ZrCo₂As₂(100) surface in P4/nmm, 4.0 Å film by PBEsol+DMFT -> electronic specific-heat coefficient γ 6.320 mJ/(mol K²)
L12 TiPd₃ by PBEsol+DMFT -> electronic specific-heat coefficient γ 3.964 mJ/(mol K²)
Sc₃RuAg₂ in P4/mmm by r2SCAN meta-GGA -> energy above the ground-state hull 5 meV atom⁻¹, cohesive energy E_c 4.45 eV per atom, DOS at E_F 0.59 per eV per atom, bare electronic specific heat coefficient γ 8.34 mJ/(mol K²), density ρ 6.70 g/cm3
SrNi₂Sn₂ in C2/m by r2SCAN meta-GGA -> energy above the ground-state hull 20 meV atom⁻¹, cohesive energy E_c 3.93 eV per atom, DOS at E_F 0.53 per eV per atom, bare electronic specific heat coefficient γ 6.20 mJ/(mol K²), density ρ 6.83 g/cm3, ΔH_f (incl. SOC) -0.406 eV per atom
ZrFe₄Au in F4̄3m by r2SCAN meta-GGA -> energy above the ground-state hull 69 meV atom⁻¹, cohesive energy E_c 4.78 eV per atom, DOS at E_F 0.35 per eV per atom, bare electronic specific heat coefficient γ 4.92 mJ/(mol K²), density ρ 10 g/cm3, ΔH_f (incl. SOC) -0.162 eV per atom
SrAg₃In₆ in P2₁/m by r2SCAN meta-GGA -> energy above the ground-state hull 46 meV atom⁻¹, cohesive energy E_c 2.68 eV per atom, DOS at E_F 0.32 per eV per atom, bare electronic specific heat coefficient γ 7.6 mJ/(mol K²), density ρ 7.61 g/cm3
Mo₃Ir in Pm3̄n by PBEsol+DMFT -> electronic specific-heat coefficient γ 11.628 mJ/(mol K²)
Cu₂AgZn₂ in C2/m by r2SCAN meta-GGA -> energy above the ground-state hull 61 meV atom⁻¹, cohesive energy E_c 2.75 eV per atom, DOS at E_F 0.24 per eV per atom, bare electronic specific heat coefficient γ 2.85 mJ/(mol K²), density ρ 8.99 g/cm3
IrRh₇ in Fm3̄m by PBEsol+DMFT -> electronic specific-heat coefficient γ 28.600 mJ/(mol K²)
BaFeGaAl₂ in P4/mmm by r2SCAN meta-GGA -> energy above the ground-state hull 165 meV atom⁻¹, cohesive energy E_c 3.55 eV per atom, DOS at E_F 0.30 per eV per atom, bare electronic specific heat coefficient γ 3.55 mJ/(mol K²), density ρ 4.97 g/cm3
TiSbP₃ in Pm by PBEsol+DMFT -> electronic specific-heat coefficient γ 6.390 mJ/(mol K²)
Ti2CrPt in Fm-3m by r2SCAN meta-GGA -> energy above the ground-state hull 92 meV atom⁻¹, cohesive energy E_c 5.15 eV per atom, DOS at E_F 0.22 per eV per atom, bare electronic specific heat coefficient γ 2.08 mJ/(mol K²), density ρ 9.83 g/cm3, ΔH_f (incl. SOC) -0.522 eV per atom